rubidium gallium hydride (RbGaH) in C2/m, No. 12
functional: SOGGA
conventional cell volume (12 atoms): 276.8 Å³

strontium iron chromium oxide (Sr5FeCr4O14) in P-3m1, No. 164
functional: PBE+U
cell volume: 327.6 Å³
number of atoms in the cell: 24

sulvanite-type copper vanadium selenide
functional: r2SCAN+rVV10
volume of the unit cell (Z = 1): 169.3 Å³

yttrium technetium oxide (Y2Tc2O7) in Fd-3m, No. 227
functional: r2SCAN
volume of the conventional unit cell (Z = 8): 1067 Å³
volume per atom: 12.13 Å³

VZr2S3Se3 in R3, No. 146
functional: rev-vdW-DF2
unit cell volume (hexagonal axes): 591.4 Å³
number of atoms in the cell: 27
volume per atom: 21.90 Å³

rock-salt lead monoselenide
functional: SevenNet-l3i5 (machine-learned potential)
unit cell volume: 240.7 Å³
number of atoms in the cell: 8

barium aluminum zirconium oxide (BaAl2ZrO6) in R32, No. 155
functional: PBEsol
cell volume (hexagonal axes): 324.8 Å³
number of formula units Z: 3

Zn6S4SeTe in P3m1
functional: PBE
unit cell volume (Z = 1): 266.3 Å³
volume per atom: 22.20 Å³

L12 Ni3Pd
functional: PBE
cell volume V: 48.47 Å³
number of formula units Z: 1

rubidium zirconium bromide (Rb2ZrBr6) in Fm-3m, No. 225
functional: r2SCAN
cell volume (Z = 4): 1249 Å³
volume per atom: 34.70 Å³

InGaS3 in Cc
functional: PET-OMat-S+D3(BJ) (machine-learned potential)
unit cell volume (20 atoms): 472.7 Å³

zinc manganese telluride (ZnMn3Te4) in R3m, No. 160
functional: optPBE-vdW
remark: not the ground state
volume of the unit cell (hexagonal axes): 764.2 Å³
number of formula units Z: 3

SmNiFeGa2 in I-4m2
functional: PBEsol
remark: not the ground state
unit cell volume (Z = 2): 165.3 Å³
volume per atom: 16.53 Å³

silver platinum fluoride (Ag2PtF6) in R-3, No. 148
functional: PET-MAD-S 1.6 (machine-learned potential)
volume of the conventional unit cell (hexagonal axes, 27 atoms): 386.0 Å³

Hf-Pt-Al compound Hf6PtAl2 in P-62m, No. 189
functional: rMS-RPBEl
unit cell volume (9 atoms): 180.3 Å³

W2Se3Te in C2/m, No. 12
functional: PET-MAD-S 1.6+D3(BJ) (machine-learned potential)
unit-cell volume: 526.3 Å³
number of atoms in the cell: 24

Ti6ON5 in C2/m
functional: r2SCAN
unit cell volume: 229.2 Å³
number of formula units Z: 2

nickel actinium oxide (NiAcO3) in Pm-3m, No. 221
functional: r2SCAN
conventional cell volume: 59.00 Å³
number of formula units Z: 1

strontium ruthenium aluminum oxide (Sr2RuAlO6) in Fm-3m, No. 225
functional: HSE12s
remark: not the ground state
unit cell volume: 445.9 Å³
number of atoms in the cell: 40

Ag3NbI2F6 in C2/m
functional: r2SCAN
unit cell volume (Z = 2): 507.1 Å³

yttrium aluminum nitride (YAlN2) in P3m1, No. 156
functional: PBEsol
volume of the conventional unit cell (8 atoms): 112.0 Å³

carbon bisulfide (CS2) in Pnma, No. 62
functional: PBEsol+D3(BJ)
volume of the conventional unit cell (Z = 4): 279.6 Å³
volume per atom: 23.30 Å³

hafnium manganese silicide (HfMn2Si2) in Pbcm, No. 57
functional: r2SCAN
unit-cell volume: 277.0 Å³
number of formula units Z: 4

CsKCa6Ge2As2 in P2/m, No. 10
functional: r2SCAN
conventional cell volume: 815.5 Å³
number of formula units Z: 2

W-Re compound W2Re in Fmmm, No. 69
functional: PBE
cell volume: 187.8 Å³
number of atoms in the cell: 12

ZnCdGaSc3O8 in R3m
functional: PBEsol
cell volume V (hexagonal axes, 42 atoms): 502.1 Å³

actinium gallium telluride (Ac2Ga2Te) in R-3m, No. 166
functional: r2SCAN+D4
volume of the unit cell (hexagonal axes, 15 atoms): 454.3 Å³

KBa2O6Cl in R-3m, No. 166
functional: PBEsol
unit cell volume (hexagonal axes, Z = 3): 414.5 Å³

magnesium nickel manganese oxide (Mg6Ni4Mn5O20) in C2, No. 5
functional: r2SCAN+U
cell volume V (Z = 2): 718.2 Å³

V2N in R-3m
functional: PBEsol
unit cell volume (hexagonal axes): 92.82 Å³
number of atoms in the cell: 9

iron(III) arsenate (FeAsO4) in Cmmm, No. 65
functional: r2SCAN+U
volume of the unit cell (12 atoms): 118.4 Å³
volume per atom: 9.870 Å³

PbGeSi4 in Cm, No. 8
functional: PET-OMat-S (machine-learned potential)
volume of the conventional unit cell: 285.1 Å³
number of atoms in the cell: 12